Q: What does HISS give for CdNb$_2$Ti (P4$_2$/mmc)?
A: The conventional cell volume (8 atoms) is 143.8 Å³.

Task: estimate the DFT (r2SCAN) result for W$_6$Mg$_3$ScSi$_8$ (P1).
Answer: conventional cell volume (18 atoms) 277.0 Å³

Task: estimate the TM result for CaMgSe2 (Cmcm).
Answer: unit-cell volume (Z = 4) 400.8 Å³ and volume per atom 25.05 Å³

Task: estimate the DFT-PBE result for ZrCu$_3$Cs$_2$F$_{12}$ (R$\bar{3}$m).
Answer: volume of the conventional unit cell (hexagonal axes) 962.9 Å³, number of atoms in the cell 54 and volume per atom 17.83 Å³

Task: estimate the DFT-PBEsol result for Al$_4$CuRu (P4/mcc).
Answer: cell volume V (12 atoms) 184.3 Å³

Q: What does rVV10 give for thorium oxyselenide (P4/nmm)?
A: The unit-cell volume is 119.3 Å³ and the number of atoms in the cell is 6.

Q: What does rev-vdW-DF2 give for CdLi$_2$F$_4$ (C2/m)?
A: The unit cell volume is 187.6 Å³ and the number of formula units Z is 2.

Q: What does DFT (r2SCAN) give for Mn$_2$GeTe (Ima2)?
A: The unit-cell volume (Z = 4) is 365.1 Å³ and the volume per atom is 22.82 Å³.

Q: What does optB86b-vdW give for 2H-tantalum(IV) sulfide (P6$_3$/mmc)?
A: The volume of the unit cell (Z = 2) is 114.8 Å³.

Task: estimate the PBEsol+D3(BJ) result for MgCa$_2$S$_3$ (P$\bar{3}$m1).
Answer: cell volume V (Z = 1) 120.3 Å³

Task: estimate the DFT (r2SCAN) result for TiPbSr$_2$O$_6$ (P2$_1$/c).
Answer: cell volume (20 atoms) 265.2 Å³

Q: What does DFT (r2SCAN) give for Pd$_6$Zr$_5$Hf (C2/m)?
A: The unit cell volume (Z = 2) is 444.0 Å³ and the volume per atom is 18.50 Å³.

Task: estimate the r2SCAN+rVV10 result for L12 Tl$_3$Y.
Answer: unit cell volume (4 atoms) 104.2 Å³

Task: estimate the hybrid DFT (HSE06) result for CoNbTi$_2$ (Cmmm).
Answer: volume of the conventional unit cell (8 atoms) 120.6 Å³

Q: What does DFT (r2SCAN) give for Ga$_5$CaSi$_3$ (C2/m)?
A: The unit-cell volume (36 atoms) is 727.2 Å³.

Q: What does DFT (r2SCAN) give for VZrSiN (R3m)?
A: The unit cell volume (hexagonal axes, 12 atoms) is 161.7 Å³.

Q: What does MACE-MPA-0 (machine-learned potential) give for silicon?
A: The unit cell volume (8 atoms) is 163.4 Å³.

Task: estimate the DFT (r2SCAN) result for Hf5B6 (Cmmm).
Answer: volume of the unit cell (22 atoms) 265.8 Å³

Task: estimate the DFT (r2SCAN) result for AuRh$_2$CoLa$_6$ (R3).
Answer: cell volume V (hexagonal axes, Z = 3) 891.3 Å³

Q: What does DFT (r2SCAN) give for PtMgSrGe$_2$ (I$\bar{4}$m2)?
A: The conventional cell volume (Z = 2) is 204.9 Å³.

Q: What does hybrid DFT (HSE06) give for MoCu$_4$O$_5$ (P$\bar{4}$3m)?
A: The volume of the conventional unit cell is 239.7 Å³ and the number of formula units Z is 1.

Task: estimate the DFT (r2SCAN) result for LaTcO5 (P4/nmm).
Answer: unit cell volume (Z = 2) 247.1 Å³

Task: estimate the DFT (r2SCAN) result for Ir$_3$Ca$_5$S$_6$O$_6$ (P$\bar{6}$2m).
Answer: unit cell volume (Z = 1) 345.9 Å³

Task: estimate the DFT (r2SCAN) result for LiNaS (P4/nmm).
Answer: cell volume V 104.5 Å³, number of formula units Z 2 and volume per atom 17.42 Å³

Task: estimate the SCAN+rVV10 result for TeBr$_3$ (Cm).
Answer: unit cell volume 539.7 Å³ and number of formula units Z 4

Q: What does HSE12s give for GeSi4C (Cm)?
A: The unit cell volume is 203.9 Å³, the number of atoms in the cell is 12 and the volume per atom is 16.99 Å³.

Task: estimate the DFT-PBEsol result for HgCd$_7$S$_6$Se$_2$ (P3m1).
Answer: cell volume 411.8 Å³, number of formula units Z 1 and volume per atom 25.73 Å³

Q: What does MACE-MPA-0 (machine-learned potential) give for MnGe$_3$S$_2$Te$_2$ (R$\bar{3}$m)?
A: The cell volume (hexagonal axes) is 548.8 Å³ and the number of atoms in the cell is 24.

Q: What does DFT-PBEsol give for ordered SnSb$_{0.75}$As$_{0.25}$ (Pm$\bar{3}$m)?
A: The unit cell volume is 216.5 Å³, the number of atoms in the cell is 8 and the volume per atom is 27.06 Å³.

Task: estimate the DFT (r2SCAN) result for HfCaSrO$_4$ (P4$_1$22).
Answer: cell volume 437.6 Å³, number of formula units Z 4 and volume per atom 15.63 Å³

Q: What does MACE-MPA-0 (machine-learned potential) give for WTaNb (Imma)?
A: The unit cell volume is 216.9 Å³ and the number of formula units Z is 4.

Task: estimate the HISS+SOC result for GaTi$_2$ (Cmcm).
Answer: unit cell volume (12 atoms) 190.4 Å³ and volume per atom 15.86 Å³